Simulation summary

| compound | space group | case | functional | remark | result |
|---|---|---|---|---|---|
| cubic Al(100) contact on orthorhombic Mg₂PN₃(100) | - | - | r2SCAN+rVV10 with HSE06 band edges | this method failed a lab check: a barrier's change between two metals on one substrate | n-SBH 2.59 eV; p-SBH 2.56 eV |
| C15H15BrO3 | P21 | - | r2SCAN+rVV10 | - | per-atom electron population of the occupied C(2p) states 2.8; occupied C 2p band center relative to the valence band maximum -4.47 eV; per-atom electron population of the occupied H(1s) states 0.7; occupied H 1s band center relative to the valence band maximum -4.99 eV; per-atom electron population of the occupied O(2p) states 4.4; occupied O 2p band center relative to the valence band maximum -3.52 eV |
| CaMg2Au | Cmcm | - | r²SCAN | - | DOS at E_F 0.46 per eV per atom |
| cubic La₃Cu₄Si₄ | #217 | - | r²SCAN | doubtful: this method may have relaxed the cell to another structure than the given one | cell volume per atom 19.5 Å^3/atom |
| hexagonal LaNiSb | #194 | - | r²SCAN | - | DOS at E_F 0.34 per eV per atom |
| triclinic LaAg₂MnCl₈ | #2 | - | r2SCAN+U+rVV10 | - | cell volume per atom 24.6 Å^3/atom |
| tetragonal Mo₂RuNi | #139 | (100) slab, 7.6 Å thin film | LDA | - | workfunction 4.75 eV |
| hexagonal UCoSn | #189 | - | r²SCAN | - | site-projected magnetic moment of U 2.22 Bohr magnetons; site-projected magnetic moment of Sn -0.04 Bohr magnetons |
| monoclinic Ca₂LaYS₄ | #10 | - | r²SCAN | - | R(450 nm) 7 %; R(550 nm) 10 %; R(633 nm) 18 %; R(650 nm) 22 % |
| tetragonal NaTlRhF₆ | #102 | - | HSE06 | - | calculated VBM–CBM gap 0.00 eV |
| cubic Nb(111) on top of trigonal La₂O₂Se(0001) | - | - | r2SCAN+rVV10 | - | minimum distance across the interface d_min 2.05 Å; interfacial dipole shift 1.51 eV |
| double perovskite Ba₂InNbO₆ | - | K on the Ba site | the study of a defect (r2SCAN, against HSE06's band edges, with one trapped carrier's self-interaction removed) | - | energy of formation of the defect with the Fermi energy at the gap centre, in the growth limit that favours it -0.48 eV |
| orthorhombic SrCeAgSe₃ | #63 | - | r2SCAN+rVV10 | - | E_form -1.75 eV/atom |
| a-NiCoP (atomic ratio Ni:Co:P = 69:25:6) | - | - | r²SCAN | a learned potential made the glass; some cells are partly ordered | mass density ρ_m 8.73 g cm⁻³ |
| orthorhombic Ag₃Sn | #25 | - | r²SCAN | - | smallest silver–silver separation d_min 2.90 Å; closest Ag–Sn contact distance 2.94 Å |
| monoclinic Tl₆TeI₂Cl₂ | #12 | - | r2SCAN+rVV10 | - | E_form -0.74 eV/atom |